r2SCAN gives Ba₄PdTaO₈ (space group Cmmm) a net moment of 0.00 μB per formula unit.
r2SCAN gives Cs₂Al₂Sb₂O₇ (space group P3̄m1) a net moment of 0.00 μB per formula unit.
r2SCAN predicts that Cu₂ZnO₄ (space group I4₁/amd) has a net moment of 0.00 μB per formula unit.
r2SCAN predicts that beta-FeB has a net moment of 0.00 μB per formula unit.
r2SCAN gives TiRuP (space group P-62m) a net moment of 0.00 μB per formula unit.
HSE06 predicts that CuMnSeI (space group I2₁2₁2₁) has a net moment of 0.00 μB per formula unit.
r2SCAN+rVV10 gives HoO(OH) (space group P21/m) (remark: 4f moments left out) a net moment of 0.00 μB per formula unit.
r2SCAN predicts that Fe₂TlAs₂ (space group Cmcm) has a net moment of 0.00 μB per formula unit.
r2SCAN gives 3R-AgScO₂ a net moment of 0.00 μB per formula unit.
r2SCAN predicts that Ca₂V₂O₇ (space group P1̄) has a net moment of 0.00 μB per formula unit.
r2SCAN+U gives Ba₂MgV₂Si₄O₁₄ (space group P1) a net moment of 4.00 μB per formula unit.
PBEsol gives MoW₂Co (space group Ama2) (remark: another spin order may be lower) a net moment of 1.21 μB per formula unit.
optPBE-vdW predicts that CuMn₂GeO₆ (space group R3) (remark: another spin order may be lower) has a net moment of 7.0 μB per formula unit.
r2SCAN gives Gd4NiO4Se4 (space group C2/m) a net moment of 0.00 μB per formula unit.
r2SCAN gives La₂NiRhO₆ (space group P2₁/c) a net moment of 0.00 μB per formula unit.
r2SCAN predicts that MnNi₁₅Sn₄ (space group P4/mmm) has a net moment of 6.96 μB per formula unit.